First-principles data

| formula | space group | functional | result |
|---|---|---|---|
| Na3Ho2ErS6 | No. 12 | r2SCAN | a-axis electron effective mass 0.48 mₑ; electron effective mass along b 0.48 mₑ; electron effective mass perpendicular to the ab plane 0.72 mₑ |
| C15H20Cl2N2Ru | No. 2 | r2SCAN+rVV10 | electron effective mass m* along a direction tilted 6° from the reciprocal axis a* 2.2 mₑ; effective electron mass along a direction 6° from [010] 8.8 mₑ |
| K3Hg2Cl7 | No. 139 | r2SCAN+rVV10 | m_n* parallel to the (001) plane 0.34 mₑ; electron effective mass along c 2.0 mₑ |
| NaLi3V4O12 | No. 5 | r2SCAN | effective mass of electrons at an angle of 2° to the crystallographic c axis 5.0 mₑ; electron effective mass m* along a direction tilted 2° from the reciprocal axis a* 23 mₑ; electron effective mass along b 27 mₑ |
| Rb2HgPuCl6 | No. 2 | r2SCAN+rVV10 | electron effective mass at 13° from [1−11] 8.9 mₑ; electron effective mass at 17° from [11−1] 25 mₑ; electron effective mass at 17° from [011] 27 mₑ |
| RbK2Mn2F7 | No. 139 | r2SCAN+U | m_n* parallel to the (001) plane 0.52 mₑ; electron effective mass along c 0.56 mₑ |
| TaCl4F | No. 82 | r2SCAN+rVV10 | m_n* parallel to the (001) plane 2.7 mₑ; electron effective mass along c 42 mₑ |
| BaSrSi | No. 62 | r2SCAN | electron effective mass along c 0.83 mₑ; a-axis electron effective mass 0.89 mₑ; electron effective mass along b 1.1 mₑ |
| RbHgAuS2 | P2/c | r2SCAN+rVV10 | electron effective mass m* along a direction tilted 9° from the reciprocal axis a* 0.38 mₑ; effective mass of electrons at an angle of 9° to the crystallographic c axis 0.49 mₑ; electron effective mass along b 2.8 mₑ |
| Rb2UAs2S6 | No. 12 | r2SCAN+rVV10 | electron effective mass along b 19 mₑ; electron effective mass along c 25 mₑ |
| AgN2Br | No. 38 | r2SCAN+rVV10 | electron effective mass along b 0.27 mₑ; electron effective mass along c 0.30 mₑ; a-axis electron effective mass 5.1 mₑ |
| Lu3Y13O24 | No. 5 | r2SCAN | electron effective mass m* along a direction tilted 9° from the reciprocal axis a* 0.56 mₑ; electron effective mass perpendicular to that direction 0.55 mₑ |